BO$_{3}$PSr$_{3}$ in P6$_{3}$/mmc, Li dopant on a Sr site, crystallographic site 4f, x/a = 1/3, y/b = 2/3, z/c = 0.6
functional: r2SCAN with HSE06 band edges
remark: further charges may be stable
E$_{ZPL}$ (electron capture, initial charge 0): 2.13 eV
lattice relaxation energy for electron capture by the 0 charge state: 0.50 eV
avg. phonon energy (e⁻ capture at q = 0): 40 meV
HR factor S, lower limit (e⁻ capture, charge state 0): 12.6
classical electron capture barrier for charge state 0: 1.33 eV
emission peak energy for radiative electron capture in charge state 0: 1.63 eV

V2Te2O9 in P21/c, O vacancy, site 4e at 0.19 0.64 0.95
functional: r2SCAN with HSE06 band edges
remark: further charges may be stable
ZPL energy for hole capture by the +1 charge state: 2.10 eV
lattice relaxation energy for hole capture by the +1 charge state: 0.86 eV
mean energy of the phonons coupled to hole capture by a centre of charge +1: 74 meV
lower bound on the HR factor for hole capture at charge +1: 11.7
classical energy barrier for hole capture by multiphonon emission at charge +1: 0.44 eV
photoluminescence peak energy for radiative recombination of a valence-band hole with the defect in charge state +1: 1.24 eV

kyanite (Al$_{2}$O$_{5}$Si) in P-1, Ti dopant on an Al site, Wyckoff position 2i (0.45, 0.7, 0.7)
functional: r2SCAN with HSE06 band edges
ZPL energy for hole capture by the 0 charge state: 3.89 eV
lattice relaxation energy for hole capture by the 0 charge state: 1.14 eV
mean energy of the phonons coupled to hole capture by a centre of charge 0: 93 meV
lower bound on the HR factor for hole capture at charge 0: 12.2
classical energy barrier for hole capture by multiphonon emission at charge 0: 1.67 eV
photoluminescence peak energy for radiative recombination of a valence-band hole with the defect in charge state 0: 2.75 eV

CaO$_{7}$P$_{2}$Pd in Imma, C dopant on an O site, 16j site at (0.22, 0.14, 0.44)
functional: r2SCAN with HSE06 band edges
remark: further charges may be stable
ZPL energy for hole capture by the -1 charge state: 1.57 eV
lattice relaxation energy for hole capture by the -1 charge state: 0.73 eV
mean energy of the phonons coupled to hole capture by a centre of charge -1: 77 meV
lower bound on the HR factor for hole capture at charge -1: 9.6
classical energy barrier for hole capture by multiphonon emission at charge -1: 0.24 eV
photoluminescence peak energy for radiative recombination of a valence-band hole with the defect in charge state -1: 0.83 eV

InSb2S4Cl in C2/m, Mn on In's site
functional: r2SCAN+rVV10 with HSE06 band edges
E$_{ZPL}$ (electron capture, initial charge 0): 1.27 eV

YAG (Y3Al5O12) in Ia-3d, Cu on Y's site
functional: DD-RSH-CAM
ZPL energy for hole capture by the -2 charge state: 5.98 eV
lattice relaxation energy for hole capture by the -2 charge state: 1.34 eV
mean energy of the phonons coupled to hole capture by a centre of charge -2: 64 meV
classical energy barrier for hole capture by multiphonon emission at charge -2: 4.01 eV
photoluminescence peak energy for radiative recombination of a valence-band hole with the defect in charge state -2: 4.64 eV
300 K emission peak width (FWHM) for capture of a VBM hole by the -2 charge state: 0.75 eV

stibiocolumbite (NbO$_{4}$Sb), Ni dopant on a Nb site
functional: r2SCAN with HSE06 band edges
remark: further charges may be stable
E$_{ZPL}$ (electron capture, initial charge -2): 2.90 eV
lattice relaxation energy for electron capture by the -2 charge state: 0.51 eV
avg. phonon energy (e⁻ capture at q = -2): 66 meV
HR factor S, lower limit (e⁻ capture, charge state -2): 7.7
classical electron capture barrier for charge state -2: 2.81 eV
emission peak energy for radiative electron capture in charge state -2: 2.39 eV

BaIn$_{2}$O$_{4}$ in P2$_{1}$/m, Mg dopant on an In site, on the 2e position, fractional coordinates 0.84, 0.25, 0.89
functional: r2SCAN with HSE06 band edges
E$_{ZPL}$ (electron capture, initial charge 0): 2.69 eV
lattice relaxation energy for electron capture by the 0 charge state: 0.88 eV
avg. phonon energy (e⁻ capture at q = 0): 42 meV
HR factor S, lower limit (e⁻ capture, charge state 0): 21.0
classical electron capture barrier for charge state 0: 0.94 eV
emission peak energy for radiative electron capture in charge state 0: 1.82 eV